First-principles data

Q: What does r2SCAN+U give for ZnCr3(SO4)6 (space group R3)?
A: The average partial charge on zinc by Bader partitioning is 1.53 e, the average partial charge on chromium by Bader partitioning is 2.08 e, the average partial charge on sulfur by Bader partitioning is 4.14 e and the average partial charge on oxygen by Bader partitioning is -1.36 e.

Q: What does r2SCAN meta-GGA give for Ca₂CoCuN (space group P4/mmm, no. 123)?
A: The average partial charge on calcium by Bader partitioning is 1.35 e, the average partial charge on cobalt by Bader partitioning is 0.01 e, the average partial charge on copper by Bader partitioning is -1.13 e and the average partial charge on nitrogen by Bader partitioning is -1.57 e.

Q: What does r2SCAN meta-GGA give for Rb₂Pb₂Ge₂O₇ (space group P3̄m1, no. 164)?
A: The average partial charge on rubidium by Bader partitioning is 0.87 e, the average partial charge on lead by Bader partitioning is 1.25 e, the average partial charge on germanium by Bader partitioning is 2.46 e and the average partial charge on oxygen by Bader partitioning is -1.31 e.

Q: What does r2SCAN+U+rVV10 give for Cs₃Cu₂MnBr₈ (space group P3̄m1, no. 164)?
A: The average partial charge on cesium by Bader partitioning is 0.86 e, the average partial charge on copper by Bader partitioning is 0.68 e, the average partial charge on manganese by Bader partitioning is 1.35 e and the average partial charge on bromine by Bader partitioning is -0.66 e.

Q: What does r2SCAN+rVV10 give for ZrGeF6 (space group P2/c)?
A: The average partial charge on zirconium by Bader partitioning is 2.90 e, the average partial charge on germanium by Bader partitioning is 1.60 e and the average partial charge on fluorine by Bader partitioning is -0.75 e.

Task: estimate the r2SCAN meta-GGA result for YMg₇Cu₅ (space group Imm2, no. 44).
Answer: average partial charge on yttrium by Bader partitioning 1.42 e, average partial charge on magnesium by Bader partitioning 1.28 e and average partial charge on copper by Bader partitioning -2.07 e

Task: estimate the r2SCAN+U+rVV10 result for Mg3VBr8 (space group R-3m).
Answer: average partial charge on magnesium by Bader partitioning 1.71 e, average partial charge on vanadium by Bader partitioning 1.35 e and average partial charge on bromine by Bader partitioning -0.81 e

Q: What does r2SCAN+rVV10 give for C₁₇H₁₄ClN₃O₄ (space group C2/c, no. 15)?
A: The average partial charge on carbon by Bader partitioning is 0.18 e, the average partial charge on hydrogen by Bader partitioning is 0.13 e, the average partial charge on oxygen by Bader partitioning is -1.06 e, the average partial charge on nitrogen by Bader partitioning is -1.32 e and the average partial charge on chlorine by Bader partitioning is 3.30 e.